Task: estimate the MS0 result for DyPtSb in F4̄3m, cubic (remark: other calculations of this phase find no net moment).
Answer: net moment 4.93 μB/formula unit

Task: estimate the r2SCAN result for BaPd₄B in Pnma, orthorhombic.
Answer: net moment 0.00 μB/formula unit

Task: estimate the LDA result for Ni2MnGa in Fm-3m.
Answer: net moment 3.79 μB/formula unit

Q: What does HSE06+D3 give for Ca₂TeBrCl in R3m, rhombohedral?
A: The net moment is 0.00 μB/formula unit.

Task: estimate the r2SCAN+U+rVV10 result for Cs2NaMnI6 in P-3m1.
Answer: net moment 4.0 μB/formula unit

Q: What does r2SCAN+rVV10 give for BaCdInBi2 in P63/mmc?
A: The net moment is 0.00 μB/formula unit.

Q: What does r2SCAN give for ZnIn₁₁N₁₂ in P31m, trigonal?
A: The net moment is 0.00 μB/formula unit.

Q: What does PBEsol give for Ba2Co3Sb2O2 in I4/mmm (remark: doubtful; another spin order may be lower)?
A: The net moment is 1.77 μB/formula unit.